Simulation summary

W2IrRh5 (Amm2) / DFT-PBEsol / unit cell volume: 222.9 Å³ / number of atoms in the cell: 16
KOsOF4 (C2/m) / DFT-r2SCAN / unit cell volume: 199.2 Å³ / number of formula units Z: 2
CuAu-ordered GaInSb2 (P-4m2) / PBE+D3 / unit cell volume: 131.6 Å³ / number of formula units Z: 1 / volume per atom: 32.89 Å³
HfTi5N6 (P2/m) / GFN1-xTB (tight binding) / unit cell volume (Z = 1): 111.3 Å³
CuS2C2O6F6 (P-1) / r²SCAN+D3(BJ) / unit cell volume (17 atoms): 208.2 Å³ / volume per atom: 12.25 Å³
InHSe (P-1) / BEEF-vdW / unit cell volume (6 atoms): 166.5 Å³
RbSnSb (P3m1) / PBEsol+D3 / unit cell volume: 109.8 Å³ / number of atoms in the cell: 3 / volume per atom: 36.61 Å³
Y2Cr3Sn5 (P4/mmm) / DFT-r2SCAN / unit cell volume: 230.1 Å³ / number of formula units Z: 1 / volume per atom: 23.01 Å³
Cu3Au2Sn (C2/m) / DFT-r2SCAN / unit cell volume (Z = 2): 186.8 Å³ / volume per atom: 15.57 Å³
MgCd2Hg3S6 (Cm) / DFT-PBEsol / unit cell volume: 591.4 Å³ / number of formula units Z: 2 / volume per atom: 24.64 Å³
CdZn3Se3Te (Cm) / r²SCANh / unit cell volume: 409.3 Å³ / number of formula units Z: 2
Au3Cu (P63/mmc) / EAM (force field) / unit cell volume: 122.1 Å³ / number of atoms in the cell: 8